With SCAN, we obtain for LiSr2PO (space group P4/mmm) a unit cell volume of 102.0 Å³ and a number of atoms in the cell of 5.
With r²SCAN, we obtain for Sc2AuCuGe2 (space group P3m1) a unit cell volume of 105.2 Å³ and a number of formula units Z of 1.
With PBE+SOC, we obtain for GaP (gallium phosphide) (space group R-3m) a unit cell volume (hexagonal axes, Z = 6) of 256.3 Å³.
With r²SCAN+D4, we obtain for C3O3N3Cl3 (trichloroisocyanuric acid) (space group P1) a unit cell volume (Z = 1) of 193.1 Å³.
With PET-OMat-S (machine-learned potential), we obtain for HfTi2Si3 (space group P-1) a unit cell volume (12 atoms) of 189.1 Å³.
With r²SCAN+rVV10, we obtain for YPbPS (space group P4/mmm) a unit cell volume of 97.03 Å³, a number of formula units Z of 1 and a volume per atom of 24.26 Å³.
Calculations on tetragonal scheelite bismuth vanadate with SevenNet-l3i5 (machine-learned potential) yield a unit cell volume of 315.7 Å³, a number of atoms in the cell of 24 and a volume per atom of 13.15 Å³.
Calculations on beta-tin nitride with PET-OMat-S (machine-learned potential) yield a unit cell volume (Z = 2) of 239.9 Å³.
With GGA-PBEsol, we obtain for TaNbAsP (space group Pmm2) a unit cell volume of 130.5 Å³ and a number of formula units Z of 2.
With HSE06, we obtain for Sn5MgS4Te2 (space group P3m1) a unit cell volume (12 atoms) of 417.0 Å³.
With r²SCAN+rVV10, we obtain for In5PSb4 (space group I-4) a unit cell volume of 651.3 Å³, a number of formula units Z of 2 and a volume per atom of 32.57 Å³.
Calculations on Cd3Zn2S3Te2 (space group I-4m2) with Stillinger-Weber (force field) yield a unit cell volume (20 atoms) of 522.1 Å³.
With rVV10, we obtain for Ca2HgI4 (space group R-3m) a unit cell volume (hexagonal axes, 21 atoms) of 846.5 Å³.
Calculations on SbXeF7 (space group P2_1/c) with r²SCAN+rVV10 yield a unit cell volume (Z = 4) of 605.2 Å³.
With r²SCAN+rVV10, we obtain for CuScSb2S5 (space group Cmc21) a unit cell volume of 793.4 Å³ and a number of formula units Z of 4.
With GGA-PBEsol, we obtain for GaAl2P3 (space group I-4m2) a unit cell volume of 244.2 Å³, a number of atoms in the cell of 12 and a volume per atom of 20.35 Å³.
Calculations on La3NiO (space group Pm-3m) with GGA-PBEsol yield a unit cell volume of 116.8 Å³ and a number of atoms in the cell of 5.
With r²SCAN, we obtain for EuSb2TeO8 (space group C2) a unit cell volume of 310.6 Å³ and a number of formula units Z of 2.
Calculations on L10 PtCo (space group P4/mmm) with SCAN (remark: not the ground state) yield a unit cell volume of 26.72 Å³, a number of formula units Z of 1 and a volume per atom of 13.36 Å³.
With MACE-MPA-0 (machine-learned potential), we obtain for ordered Mg0.75Zn0.25O (space group P-6m2) a unit cell volume (8 atoms) of 91.13 Å³ and a volume per atom of 11.39 Å³.
With LDA, we obtain for SrIn2P2 (space group C2/m) a unit cell volume of 251.6 Å³, a number of formula units Z of 2 and a volume per atom of 25.16 Å³.
With r²SCAN+rVV10, we obtain for LiBrO4·3H2O (space group P6_3mc) a unit cell volume of 273.9 Å³, a number of atoms in the cell of 30 and a volume per atom of 9.130 Å³.
Calculations on SrMg2Zr3N6 (space group C2/m) with r²SCAN yield a unit cell volume (24 atoms) of 305.7 Å³.
With vdW-DF, we obtain for Ta2Se5 (space group Cmmm) a unit cell volume (Z = 2) of 427.5 Å³.